Calculations on Hf6WBi2 in P-62m with r²SCAN yield an electrons per atom (filled shells, Hf 5d) of 3.1, a band centre from the Fermi level (filled shells, Hf 5d) of -1.96 eV, an electrons per atom (filled shells, W 5d) of 5.1, a band centre from the Fermi level (filled shells, W 5d) of -2.25 eV, an electrons per atom (filled shells, Bi 6s) of 1.5 and a band centre from the Fermi level (filled shells, Bi 6s) of -12.01 eV.
With r2SCAN+rVV10, we obtain for TlHgCdCl5 in C2/c a band centre from the valence band top (filled shells, Cd 4d) of -6.82 eV, an electrons per atom (filled shells, Cl 3p) of 5.6 and a band centre from the valence band top (filled shells, Cl 3p) of -1.65 eV.
Calculations on WC-type MoN in P-6m2 with r²SCAN yield a thermal pressure at 300 K (a) of 7.5 MPa/K, a thermal pressure at 300 K (b) of 7.5 MPa/K and a thermal pressure at 300 K (c) of 10.9 MPa/K.
Calculations on CsPdTe in C2/m (at 300 K) with r2SCAN+rVV10 yield a frequency below which heat is carried in 100 nm grains (50%) of 31 cm-1 and a frequency below which heat is carried in 100 nm grains (90%) of 152 cm-1.
Calculations on SrInBi4 in Cmcm with r2SCAN+rVV10 yield a volume of 33 Å³ per atom.
Calculations on HfFePt2 in I4/mmm with r²SCAN yield a formation energy of -0.8 eV per atom.
Calculations on Rh3Te4 in C2/m with r²SCAN yield a rms displacement at 298 K (Rh, a) of 0.087 Å, a rms displacement at 298 K (Rh, b) of 0.092 Å, a rms displacement at 298 K (Rh, c) of 0.086 Å, a rms displacement at 298 K (Te, a) of 0.088 Å, a rms displacement at 298 K (Te, b) of 0.083 Å and a rms displacement at 298 K (Te, c) of 0.079 Å.
With r2SCAN+rVV10, we obtain for glassy In2O3–Ga2O3 (78 mol% In2O3, 22 mol% Ga2O3) (remark: a learned potential made the glass) a harmonic heat capacity (500 K) of 0.439 J/(g K) and a harmonic heat capacity (600 K) of 0.452 J/(g K).